Electron carriers in ZnY₂S₄ thiospinel was studied in r2SCAN + spin-orbit coupling, where its S at carrier concentration 1e+18 cm⁻³ and T = 600 K equals -418 μV K⁻¹, its S at carrier concentration 1e+19 cm⁻³ and T = 600 K equals -227 μV K⁻¹ and its S at carrier concentration 1e+20 cm⁻³ and T = 600 K equals -80 μV K⁻¹.
Within DFT-r2SCAN, Zn₂Cu₄Zr₃ in P3̄m1, trigonal is found to have a D(EF) of 0.44 per eV per atom.